L12 Fe3Pt (Pm-3m) by PET-OMat-S (machine-learned potential) -> unit cell volume 52.23 Å³, number of formula units Z 1
Li2InO (P-3m1) by r²SCAN -> conventional cell volume 206.6 Å³, number of atoms in the cell 16
bct Sn (I4/mmm, #139) by GGA-PBE (remark: doubtful) -> cell volume V 55.54 Å³, number of atoms in the cell 2
B2 RuGa (Pm-3m, #221) by GGA-PBE -> unit cell volume 27.76 Å³, number of formula units Z 1
CuCo2Se3 (P21/m, #11) by r2SCAN+rVV10 -> unit cell volume (12 atoms) 238.7 Å³
InGaO3 II by optB86b-vdW -> cell volume (10 atoms) 117.5 Å³, volume per atom 11.75 Å³
Li2SbNbO6 (R3, #146) by PET-OMAD-S (machine-learned potential) -> unit cell volume (hexagonal axes, 30 atoms) 314.0 Å³, volume per atom 10.47 Å³
NaLi2AgI4 (I-42m, #121) by optB88-vdW -> unit-cell volume 584.3 Å³, number of atoms in the cell 16
DyMn6Ge6 (P6/mmm, #191) by r²SCAN -> volume of the conventional unit cell (Z = 1) 189.0 Å³
Co2MnO5(OH) (Cm, #8) by r²SCAN -> volume of the conventional unit cell (20 atoms) 165.6 Å³
Ag2AlGaS4 (I-4, #82) by r²SCAN -> conventional cell volume 341.1 Å³, number of formula units Z 2
BaPaRhIr (P21/m) by r²SCAN -> unit-cell volume 200.2 Å³, number of formula units Z 2
L10 VRh by GGA-PBEsol -> unit-cell volume (Z = 1) 26.37 Å³, volume per atom 13.18 Å³
SnSiO4 (I41/a, #88) by PET-OMat-S (machine-learned potential) -> volume of the conventional unit cell 243.4 Å³, number of formula units Z 4
LiBiO3 (Pnna) by r²SCAN -> unit cell volume 244.0 Å³, number of atoms in the cell 20
ScIn2N3 (Cmc21, #36) by r²SCAN -> unit cell volume 365.7 Å³, number of formula units Z 4
AlSb (P63/mmc, #194) by sX-LDA -> unit cell volume 88.94 Å³, number of formula units Z 2
B2AsN (Cm, #8) by GGA-PBEsol -> volume of the conventional unit cell (Z = 6) 223.2 Å³
InAlPSb (Pm, #6) by TM -> unit-cell volume 214.2 Å³, number of atoms in the cell 8
HfZrGe2O8 (Pmm2) by GGA-PBEsol -> cell volume V 125.4 Å³, number of formula units Z 1
NaHfS2 (R-3m) by r2SCAN+rVV10 -> unit cell volume (hexagonal axes) 228.7 Å³, number of formula units Z 3
CdHgS2 (Pmn21, #31) by GGA-PBE -> conventional cell volume 211.8 Å³, number of atoms in the cell 8, volume per atom 26.48 Å³
zinc-blende BeO by WC -> conventional cell volume (8 atoms) 55.07 Å³
Ag2H2OSe (Pm, #6) by LDA (remark: doubtful: it relaxed to a cell whose proportions differ from the given one's by over 8%) -> unit-cell volume (6 atoms) 81.45 Å³